First-principles data

Task: estimate the DFT-PBEsol result for HfTi₃Se₈ (hafnium titanium selenide) (space group Cmmm).
Answer: conventional cell volume 491.5 Å³, number of formula units Z 2 and volume per atom 20.48 Å³

Q: What does r2SCAN+rVV10 give for Rb₄AuS (rubidium gold sulfide) (space group P4/nmm)?
A: The conventional cell volume (12 atoms) is 686.5 Å³.